DFT results

Q: What does SevenNet-l3i5+D3(BJ) (machine-learned potential) give for trigonal Ga3AlSe2S2 (P3m1)?
A: The V/N is 23.2 A^3/atom.